## CaAgSb in P63mc, (10-10) surface, ending in AgSb over 2 Ca, from the bulk band edges
hybrid DFT (HSE06) results
surface electron affinity (EA): 3.62 eV